First-principles data

compound	symmetry	case	functional	result	expt.
Cs2HgCl4	I4/mmm	-	r2SCAN+rVV10	ρ_calc 4.25 g/cc; E_coh 2.82 eV/atom	-
(HClO)(Cl2)	P2_1/c, #14	-	r2SCAN+D4	ρ_calc 1.84 g/cc; decomposition energy (negative if stable) 120 meV atom⁻¹	-
La2RuIr	I4/mmm, #139	no spin	r2SCAN+rVV10	ρ_calc 10.64 g/cc; E_coh 5.99 eV/atom; density of states at the Fermi level 0.481 per eV per atom	-
CsAlO2	Fd-3m, #227	-	r²SCAN	ρ_calc 4.75 g/cc; decomposition energy (negative if stable) -175 meV atom⁻¹; E_coh 5.26 eV/atom	-
Rh2VTe4	C2/m	-	r²SCAN	ρ_calc 7.87 g/cc; decomposition energy (negative if stable) 21 meV atom⁻¹; E_coh 4.00 eV/atom; density of states at the Fermi level 0.39 per eV per atom	-
TlSCN	Pbcm, #57	-	r2SCAN+rVV10	ρ_calc 5.24 g/cc; decomposition energy (negative if stable) 172 meV atom⁻¹; E_coh 4.49 eV/atom	density = 4.954 g/cm³ (293 K)
YFe5	P6/mmm, #191	-	PBE	ρ_calc 7.17 g/cc; decomposition energy (negative if stable) -3 meV atom⁻¹; E_coh 4.84 eV/atom; density of states at the Fermi level 0.91 per eV per atom	-
chalcopyrite AgInS2	-	-	PBE	ρ_calc 4.71 g/cc; decomposition energy (negative if stable) -48 meV atom⁻¹; E_coh 3.18 eV/atom	density = 4.92 g/cm³ (laforetite)
SrNbO2N	I4cm	-	r2SCAN+rVV10	ρ_calc 5.68 g/cc; decomposition energy (negative if stable) 16 meV atom⁻¹; E_coh 6.44 eV/atom	-
CeFe2Si2	I4/mmm, #139	no spin	r²SCAN	ρ_calc 6.78 g/cc; E_coh 4.99 eV/atom; density of states at the Fermi level 0.979 per eV per atom	-
LaCo2As2	I4/mmm, #139	no spin	r²SCAN	ρ_calc 7.74 g/cc; E_coh 4.53 eV/atom; density of states at the Fermi level 0.93 per eV per atom	-
TlInBr2	Pmmn, #59	-	r2SCAN+rVV10	ρ_calc 6.18 g/cc; decomposition energy (negative if stable) 12 meV atom⁻¹; E_coh 2.83 eV/atom	-